Task: estimate the PET-OMat-S (machine-learned potential) result for L21 MnCo2Ti.
Answer: cell volume V (Z = 4) 199.9 Å³ and volume per atom 12.50 Å³

Task: estimate the r²SCAN result for Sr12SiGe3O4 (space group Pm, no. 6).
Answer: conventional cell volume (20 atoms) 517.4 Å³

Q: What does vdW-DF2 give for C4H6O4 (space group P21/c, no. 14)?
A: The volume of the conventional unit cell is 265.3 Å³ and the number of formula units Z is 2.

Q: What does PET-MAD-S 1.6+D3(BJ) (machine-learned potential) give for In2GaAlP4 (space group Cm)?
A: The volume of the conventional unit cell is 360.5 Å³, the number of atoms in the cell is 16 and the volume per atom is 22.53 Å³.